At the DFT (r2SCAN) level, Hg2Ta2O7 pyrochlore shows a depth of the hole polaron level of 1.15 eV and an energy gain upon hole self-trapping of 0.383 eV.